At the r2SCAN+rVV10 level, Ga3CrTe5 (P3m1) (remark: the magnetic order is undecided) shows a magnetic moment of 3.00 μB/formula unit.
According to r2SCAN meta-GGA, TbScSe2 (C2/m) (remark: 4f moments left out) has a magnetic moment of 0.00 μB/formula unit.
At the r2SCAN meta-GGA level, AuGe$_{15}$Se$_8$Te$_8$ (P1) shows a magnetic moment of 0.00 μB/formula unit.
At the DFT-LDA level, V2AlB2 (Cmmm) shows a magnetic moment of 0.00 μB/formula unit.
At the r2SCAN+rVV10 level, K2VTe3O12 (R-3m) (remark: the magnetic order is undecided) shows a magnetic moment of 1.00 μB/formula unit.
At the r2SCAN meta-GGA level, Ti5N6 (Cmme) shows a magnetic moment of 0.00 μB/formula unit.
According to HSE06 hybrid DFT, GdCuO3 (Pnma) (remark: other calculations of this phase find no net moment) has a magnetic moment of 7.0 μB/formula unit.
According to r2SCAN+U, HfNi$_3$O$_5$ (P3) has a magnetic moment of 0.00 μB/formula unit.
At the r2SCAN meta-GGA level, AlInSb$_2$ (P-4m2) shows a magnetic moment of 0.00 μB/formula unit.
According to r2SCAN+U, CaGaO$_{12}$P$_3$Ti (R3c) has a magnetic moment of 0.00 μB/formula unit.
At the HSE12 level, Cr2NiCu (P4/mmm) (remark: doubtful: it relaxed to a cell whose proportions differ from the given one's by over 8%) shows a magnetic moment of 0.00 μB/formula unit.
According to TM, C$_6$MoNbSi$_4$ (P3m1) has a magnetic moment of 0.49 μB/formula unit.
At the DFT (PBE) level, Br$_5$Pb$_2$Rb (I4/mcm) shows a magnetic moment of 0.00 μB/formula unit.
According to DFT-LDA, Ni5Ag4 (I4/mmm) (remark: another spin order may be lower) has a magnetic moment of 1.88 μB/formula unit.
At the HISS level, Sn$_3$V (I4/mmm) (remark: another spin order may be lower) shows a magnetic moment of 3.21 μB/formula unit.
According to PBEsol+SOC, CoMo$_3$Rh$_2$ (P-6m2) has a magnetic moment of 0.44 μB/formula unit.
At the r2SCAN+rVV10 level, BiBr$_6$Cs$_2$Na (I4/m) shows a magnetic moment of 0.00 μB/formula unit.
According to r2SCAN meta-GGA, CrMn$_3$P$_4$ (Pm) (remark: other calculations of this phase find no net moment) has a magnetic moment of 6.51 μB/formula unit.
At the r2SCAN meta-GGA level, GaSn$_2$V$_9$ (P-3c1) shows a magnetic moment of 0.00 μB/formula unit.
At the HSE06 hybrid DFT level, monoclinic O$_6$WY$_2$ shows a magnetic moment of 0.00 μB/formula unit.
At the r2SCAN meta-GGA level, Br$_8$N$_3$P$_3$ (P1) shows a magnetic moment of 0.00 μB/formula unit.
According to r2SCAN meta-GGA, La$_5$Sn$_3$Sr (P6$_3$/mcm) has a magnetic moment of 3.49 μB/formula unit.
At the r2SCAN+rVV10 level, Te$_2$Zr$_3$ (I4/mmm) shows a magnetic moment of 0.00 μB/formula unit.
At the r2SCAN meta-GGA level, V2CH (P3m1) shows a magnetic moment of 0.00 μB/formula unit.